Formula  Symmetry  System  Functional  Remark  Result
Cs2KSn2F7  C2/m  -  r²SCAN  -  volume 22.6 Å³/atom
YZr2Ag  P4mm, tetragonal  -  r²SCAN  -  colour CIELAB (L*) 81; colour CIELAB (a*) 2; colour CIELAB (b*) 6; colour CIELAB (C*) 6
film of MoSi2(001) on ThRh3(100)  -  -  r2SCAN+rVV10  -  work of separation 5.46 J/m²; shortest distance across 2.23 Å; contact potential -0.23 eV
TlAuCl4  C2/c, monoclinic  -  r2SCAN+rVV10  -  energy of formation -0.79 eV/atom
NbO2  P-1, triclinic  at a temperature of 600 K  r²SCAN  -  frequency below which heat is carried (50%) 77 cm-1; frequency below which heat is carried (90%) 210 cm-1
MgRuO4  P2/c, monoclinic  at a temperature of 600 K  r²SCAN  -  median speed (heat carriers along the worst direction) 2.3 km/s; median lifetime (heat carriers along the worst direction) 2.9 ps
Sr3Mg2Cu2As4  P-3m1, trigonal  -  r²SCAN  -  mean phonon frequency (Sr) 114 cm-1; mean phonon frequency (Mg) 250 cm-1; mean phonon frequency (Cu) 125 cm-1; mean phonon frequency (As) 147 cm-1
CdAlSbTe  R3m, rhombohedral  -  r2SCAN+rVV10 and r2SCAN  -  mean longitudinal polar phonon 25 meV
Fe7B3  P63mc  double counting: fixed, bands: r2scan, kelvin: 600  r2SCAN+DMFT at 600 K with a fixed double counting  -  magnetic ions' share of the states at the poorer edge of the gap by DMFT, taken as 0 if there is no gap or a wide band sets it 0.00 %
film of IrO2(100) on AlSb(110)  -  -  r2SCAN+rVV10  this method failed a lab check: work of separation  work of separation 2.70 J/m²
MnAm2SbO7  Imma  -  r2SCAN+U  -  states at Fermi level with spin-orbit coupling 0.36 per eV per atom
Ti4Co3Zn  Pmmm, orthorhombic  -  r²SCAN  -  permittivity at 633 nm (ε1) 10; permittivity at 633 nm (ε2) 19
Mg3Pd2AuGa3  P-62m, hexagonal  -  r²SCAN  -  width of hyperbolic range 0.00 eV; mean interband ε2 from 800 to 2500 nm 51
VCu2  I4/mmm, tetragonal  -  r²SCAN  -  colour CIELAB (L*) 77; colour CIELAB (a*) 2; colour CIELAB (b*) -1; colour CIELAB (C*) 3
Nb12RhAu3  Pmmm, orthorhombic  -  r²SCAN  -  interband ε2 (3 eV) 16; interband ε2 (5 eV) 9.7
Ti2Pd4Pt  C2/m, monoclinic  -  r²SCAN  -  field gradient Vzz (Ti) 1.16 ×10²¹ V/m²; field gradient's asymmetry (Ti) 0.13; quadrupole coupling size (Ti) 6.94 MHz; highest NQR line (Ti) 1.48 MHz